DFT results

TbAs(100) (Fm-3m)/NiAl(110) (Pm-3m) interface by r2SCAN+rVV10 => W_sep 1.63 J m⁻², smallest cross-interface atomic separation 2.54 Å, CPD -0.974 eV